CaMgAg (Cmcm, no. 63) / r²SCAN / CIELAB lightness 90 / CIELAB a* 1 / colour coordinate b* 2 / chroma in the CIE L*a*b* colour space 2
NiSnSe4 (Imma, no. 74) / r²SCAN / CIELAB lightness 63 / CIELAB a* 6 / colour coordinate b* 1 / chroma in the CIE L*a*b* colour space 6
Hf2RhPt (Cmcm, no. 63) / r²SCAN / CIELAB lightness 74 / CIELAB a* 3 / colour coordinate b* 4 / chroma in the CIE L*a*b* colour space 5
SrPtAuSb2 (P21/m, no. 11) / r²SCAN / CIELAB lightness 72 / CIELAB a* 2 / colour coordinate b* 1 / chroma in the CIE L*a*b* colour space 2
ErPt4In (F-43m, no. 216) / r²SCAN / CIELAB lightness 81 / CIELAB a* -8 / colour coordinate b* 5 / chroma in the CIE L*a*b* colour space 9
NbZn2 (P63/mmc) / r²SCAN / CIELAB lightness 78 / CIELAB a* 0.00 / colour coordinate b* 6 / chroma in the CIE L*a*b* colour space 6
SrZn6Ga4 (P-6m2, no. 187) / r²SCAN / CIELAB lightness 89 / CIELAB a* -1 / colour coordinate b* -2 / chroma in the CIE L*a*b* colour space 2
Zr4CP2N (P-3m1) / r²SCAN / CIELAB lightness 74 / CIELAB a* 1 / colour coordinate b* 0.00 / chroma in the CIE L*a*b* colour space 1